Task: estimate the r²SCAN+rVV10 result for rhombohedral CdK4P2 (R-3m) (at 300 K).
Answer: cubic forces at classical thermal displacements percent of harmonic 26, four phonon percent of heat carrying phonons scattering 9 and tunnelling percent of conductivity 9

Q: What does r²SCAN+rVV10 give for InGeTe3 (P-31m) (at 300 K)?
A: The cubic forces at classical thermal displacements percent of harmonic is 19, the four phonon percent of heat carrying phonons scattering is 7 and the tunnelling percent of conductivity is 6.